[HSE06 with spin–orbit coupling] In4As3P in Pmm2: 600 K thermoelectric power (TEP) without doping = -391 μV K⁻¹, 900 K thermoelectric power (TEP) without doping = -250 μV K⁻¹
[r2SCAN+rVV10 shifted to the HSE06 gap] C9H10ClNO in P-1: optical absorption edge at 1 μm⁻¹ (direct transitions only) = 2.85 eV, calculated absorption threshold measured from the band-gap energy = 0.06 eV, optical absorption edge at 10 μm⁻¹ (direct transitions only) = 2.92 eV, linear absorption coefficient (direct transitions, 589 nm) = 0.00 per μm, ideal solar cell efficiency for a 0.5 μm thick absorber with direct absorption only = 6.1 %
[HSE] interfacial Sc impurity occupying the Al, Ga or In site in the In0.5Al0.5As-on-In0.5Ga0.5As(001) heterostructure, areal density 1.44 × 10¹⁴ cm⁻²: ΔE_seg (In0.5Ga0.5As bulk → interface) = -0.02 eV, ΔE_seg (In0.5Al0.5As bulk → interface) = -0.02 eV, energy of partitioning from In0.5Ga0.5As into In0.5Al0.5As = 0.00 eV, change in the band offsets of In0.5Al0.5As relative to In0.5Ga0.5As = 0.02 eV
[HSE06+D3] Ga2Ca2Se2S3 in P-3m1: calculated direct band gap = 1.98 eV, calculated fundamental gap including spin–orbit effects = 1.94 eV, mass density = 3.76 g cm⁻³, signed distance to the hull of all other phases (positive above) = 41 meV/atom
[r2SCAN+rVV10] amorphous Li3.3O65Ge31.7 (remark: a learned potential made the glass; the cells have voids): amorphous limit of thermal conductivity (Cahill–Pohl) at 300 K = 0.71 W/m·K, high-temperature limit of the Cahill-Pohl minimum thermal conductivity = 0.75 W/m·K, longitudinal speed of sound = 3.77 km s⁻¹, S-wave velocity = 2.29 km s⁻¹
[r²SCAN] NbHf3C2N2 in R-3m: real part of the relative permittivity at 633 nm = -7.8, imaginary part of the dielectric function at 633 nm = 3.1
[HSE] RbSbCl6 in C2/c: calculated direct band gap = 3.41 eV, calculated fundamental gap including spin–orbit effects = 3.41 eV, calculated spin-orbit-corrected direct band-gap energy = 3.41 eV
[r²SCAN] Ba2YB2O6Cl in P2_1/m: elastic stiffness constant C44 = 27.8 GPa, elastic stiffness constant C55 = 26.9 GPa, elastic stiffness constant C66 = 41.6 GPa, elastic stiffness constant C15 = -13.9 GPa, elastic stiffness constant C25 = -9.1 GPa, elastic stiffness constant C35 = -7.9 GPa
[r²SCAN] Y2GeTaN5 in Cmc2_1: average QTAIM charge of Y = 2.04 e, average QTAIM charge of Ge = 2.02 e, average QTAIM charge of Ta = 2.56 e, average QTAIM charge of N = -1.73 e
[HSE06+D3] orthorhombic bismuth trisulfide (remark: without LO-TO splitting): highest optical phonon frequency at Γ = 315 cm-1
[DFT-LDA] WO2Cl2 in Pmc21, -3% biaxial strain in the (100) plane: E_strain = 34.01 meV/atom, average of the two in-plane principal stresses (tension taken as positive) = -9.280 GPa
[r²SCAN] La11Co4Ge6 in C2/m: DOS(EF) = 0.47 per eV per atom
[r²SCAN] Zn2Ag4Ba in I4/mmm: abs. cross section per particle volume (small sphere in water, 400–700 nm) = 20 μm²/μm³, abs. cross section per particle volume (small sphere in water, 700–1350 nm) = 4.9 μm²/μm³
[r2SCAN+rVV10] NpH2P2O6 in C2/m: valence-band density-of-states effective mass = 13 m₀, Nv at 300 K = 1.2e+21 cm^-3, VB1–VB2 splitting in the spin channel of the VBM = 0.08 eV
[r²SCAN] Gd3BO3S3 in P-1: mh* at 12° from [101] = 0.67 m₀, effective hole mass along a direction 30° from the a axis = 1.3 m₀, mh* (2° from b) = 2.8 m₀
[GGA-PBEsol] MgAl5 in P1: electron-phonon interaction constant lambda = 0.511, electron mean free path at 300 K = 13.34 nm
[r2SCAN+rVV10] Rh2Mg in Pnma: mass density = 8.83 g cm⁻³, signed distance to the hull of all other phases (positive above) = 123 meV/atom, cohesive energy of the solid = 4.68 eV/atom, density of states at the Fermi level = 1.06 per eV per atom
[r²SCAN] CoCu2Ba2O2S2 in I4/mmm: atomic volume = 17.3 Å3/atom
[HSE] AgY2NaSe4 in P2/m: lowest zone-center optical phonon frequency (negative if imaginary) = 22.15 cm-1
[r²SCAN] MgLiGe in Pmmn: ρ × λ (worst axis) = 275 ×10⁻¹⁶ Ω m²
[r2SCAN+D3(BJ)] HfSnBr6 in C2/m: bulk modulus K = 18 GPa
[r2SCAN+rVV10] Sc7Ag3O12 in P-31m: mass density = 4.76 g cm⁻³, signed distance to the hull of all other phases (positive above) = 87 meV/atom, cohesive energy of the solid = 6.40 eV/atom
[r2SCAN with HSE06 band edges] Hf2CuLaN4 in Cmcm, hafnium-site vacancy (V_Hf): dFC (hole capture, initial charge state -3) = 0.22 eV, average phonon energy for hole capture in charge state -3 = 36 meV, lower limit on the Huang–Rhys factor for hole capture by a center of charge -3 = 6.2, classical barrier height Eb for nonradiative h⁺ capture at q = -3 = 0.10 eV
[r2SCAN+rVV10] In3CdSbTe4 in Pa-3: E_form = -0.38 eV/atom